Calculated properties

According to mBEEF, Y2ZrN3 (P-3m1) has a cell volume (Z = 1) of 81.42 Å³.
At the vdW-DF3-opt2 level, Zr2CCl2 (R-3m) shows a cell volume (hexagonal axes, Z = 3) of 271.4 Å³.
At the LDA level, LiMnCl3 (R-3) shows a cell volume (hexagonal axes, Z = 6) of 559.5 Å³ and a volume per atom of 18.65 Å³.
According to r2SCAN, Na3Ag2HP4O14 (P-1) has a cell volume of 310.6 Å³ and a number of formula units Z of 1.
At the RPBE level, tiemannite (HgSe) shows a cell volume of 247.1 Å³, a number of formula units Z of 4 and a volume per atom of 30.89 Å³.
According to PET-OMAD-S (machine-learned potential), GaB12C2 (R-3m) has a cell volume (hexagonal axes) of 350.6 Å³, a number of atoms in the cell of 45 and a volume per atom of 7.792 Å³.
According to HSE06, KMgSbBr4Cl2 (C2) has a cell volume (Z = 2) of 608.2 Å³.
According to SevenNet-0 (machine-learned potential), K2CdSn (Cmcm) has a cell volume of 618.1 Å³ and a number of atoms in the cell of 16.
According to HSE06, TlYTe2 (R3m) has a cell volume (hexagonal axes) of 422.6 Å³ and a number of formula units Z of 3.
At the PET-OMat-S (machine-learned potential) level, LaZn5 (P6/mmm) shows a cell volume of 110.3 Å³ and a number of formula units Z of 1.
According to PBE, Ti3TaNi2Al6 (P2/m) has a cell volume of 180.0 Å³ and a number of formula units Z of 1.
According to SCAN, KTaO3 (Pm-3m) has a cell volume (5 atoms) of 63.20 Å³.
At the r2SCAN level, Sc2Ru5GaSi2 (P4/mbm) shows a cell volume (Z = 2) of 295.8 Å³.
At the PBE+D3(BJ) level, HfSeTe (R3m) shows a cell volume (hexagonal axes, 9 atoms) of 241.2 Å³.
At the r²SCAN+rVV10 level, SiNCl (Pca21) shows a cell volume of 208.0 Å³ and a number of atoms in the cell of 12.
According to r2SCAN, Ba4Pt11In (R3m) has a cell volume (hexagonal axes, 144 atoms) of 2991 Å³.
At the r2SCAN level, AuZn2Ga (P21/m) shows a cell volume of 132.9 Å³ and a number of atoms in the cell of 8.
According to PBEsol, MgLaSn (I4/mmm) has a cell volume of 335.1 Å³ and a number of formula units Z of 4.
According to HSE06+D3, Zr4N4BrClI2 (Ama2) has a cell volume of 1114 Å³ and a number of formula units Z of 4.
According to PET-OMat-S (machine-learned potential), ScRuNiGa (F-43m) has a cell volume of 231.0 Å³ and a number of atoms in the cell of 16.
According to PBEsol, 4H-ZnS (P63mc) has a cell volume of 154.1 Å³ and a number of atoms in the cell of 8.
According to optPBE-vdW, Mg4Zn4SeTe7 (Pmm2) has a cell volume of 501.2 Å³ and a number of formula units Z of 1.
At the MACE-MPA-0 (machine-learned potential) level, MgAu2Al (P4/mmm) shows a cell volume (Z = 1) of 68.04 Å³ and a volume per atom of 17.01 Å³.
According to PBEsol, Cu2ZnGeSe4 (Ama2) has a cell volume (32 atoms) of 688.4 Å³ and a volume per atom of 21.51 Å³.